CaCu₂O₄ (space group P4₂/mmc) by r2SCAN meta-GGA -> magnetic moment 0.00 μB per formula unit
TiMnFePt (space group Pmmm) by AM05 (remark: another spin order may be lower) -> total magnetic moment 4.46 μB per formula unit
ScNi4Al8 (space group I4/mmm) by DFT (PBE) -> net magnetic moment 0.00 μB/formula unit
CuHgPCl (space group I4₁/amd) by r2SCAN+rVV10 -> magnetic moment 0.00 μB/formula unit